DFT results

formula  space group  system  theory  r²SCAN bandgap before the G₀W₀ correction [eV]
cubic K$_{2}$SiF$_{6}$  -  -  derived from DFT (r²SCAN)  8.60
YMoO$_{3}$  Pnma  start: r²SCAN  DFT (r²SCAN)  1.69